Compound & Space group & Functional & M$_{tot}$ per f.u. [μ_B] \\
\hline
Cs2Rb2Ge2Ta2Si2O15 & C2 & r2SCAN & 0.00 \\